DFT results

Mg2Pd (Fd-3m) was studied in r²SCAN, where its isochoric heat capacity (50 K) equals 19.8 J/(mol K), its isochoric heat capacity (100 K) equals 44.7 J/(mol K), its isochoric heat capacity (200 K) equals 64.2 J/(mol K), its isochoric heat capacity (298 K) equals 69.6 J/(mol K), its isochoric heat capacity (600 K) equals 73.5 J/(mol K) and its isochoric heat capacity (1000 K) equals 74.4 J/(mol K). CaYPt10 (Pmmm) was studied in r²SCAN, where its energy above hull equals 0.0 meV/atom, its cohesive energy equals 5.92 eV/atom, its states at Fermi level equals 0.65 per eV per atom, its unenhanced Sommerfeld coefficient equals 18.5 mJ/(mol K²), its density equals 15.91 g/cm³ and its formation energy with spin-orbit coupling equals -0.645 eV/atom. Within r2SCAN, harmonic, at constant volume, BaO (F-43m) is found to have a harmonic heat capacity at 298 K by r2SCAN of 45.6 J/(mol K). Experiment gives BaO (Fm-3m) a heat capacity of 45.31 J/(mol K) (298 K). Sr2AuP (Fm-3m) was studied in PET-OMAD-S (machine-learned potential), where its lowest optical phonon at the zone centre (negative if imaginary) equals 75.11 cm⁻¹, its mean linear thermal expansion coefficient at 300 K equals 18.07 10⁻⁶/K, its mean Grüneisen parameter at 300 K equals 1.685, its heat capacity at constant pressure at 300 K equals 99.76 J/(mol K) and its entropy at 298.15 K equals 178.12 J/(mol K). Co4PtNiAl2 (Cmmm) was studied in PBEsol+DMFT, where its electronic heat capacity coefficient γ equals 78.112 mJ/(mol K²). Within PBEsol+DMFT, Co2HfSi2 (I4/mmm) is found to have an electronic heat capacity coefficient γ of 7.330 mJ/(mol K²). Within r2SCAN+rVV10, a-B0.52Si0.35Ca0.13O1.61 (remark: a learned potential made the glass; the cells have voids) is found to have a vibrational entropy at 300 K of 1.73 k_B per atom and a zero-point energy of 113 meV/atom. TiVN2 (R-3m) was studied in PBEsol+DMFT, where its electronic heat capacity coefficient γ equals 8.632 mJ/(mol K²). Cr5Ir (P4/mmm) (-3% equibiaxial strain in (100)) was studied in PBEsol+DMFT, where its electronic heat capacity coefficient γ equals 33.066 mJ/(mol K²). NiTiVS4 (Imma) was studied in r²SCAN, where its energy above hull equals 11 meV/atom, its cohesive energy equals 4.87 eV/atom, its states at Fermi level equals 0.33 per eV per atom, its unenhanced Sommerfeld coefficient equals 5.53 mJ/(mol K²) and its density equals 3.97 g/cm³. Within PBEsol+DMFT, Ti2AlN (P6_3/mmc) (+1.12% shear, axes [0001] and [11-20]) is found to have an electronic heat capacity coefficient γ of 5.552 mJ/(mol K²). Measurements on unstrained Ti2AlN (MAX phase, P63/mmc) find a Sommerfeld coefficient of 5.92 mJ/(mol K²) (low-temperature heat capacity). a-Zr0.63Si0.23Ba0.14O1.86 was studied in r2SCAN+rVV10 (remark: a learned potential made the glass), where its vibrational entropy at 300 K equals 2.30 k_B per atom and its zero-point energy equals 73.8 meV/atom.